Computed values

At the HSEsol level, the cesium gallium selenide CsGaSe2 (space group I-4m2, No. 119) shows a total spin moment of 0.00 μB/formula unit.

According to r²SCAN+rVV10, the palladium germanide Pd13Ge2 (space group P-1, No. 2) has a net moment m per formula unit of 0.00 μB.

At the PBE level, the scandium nickel silicide ScNiSi (space group Pnma, No. 62) shows a net moment m per formula unit of 0.00 μB.

At the r²SCAN+U level, Rb2MnF4 (space group I-42m) shows a magnetic moment per formula unit of 5.00 μB.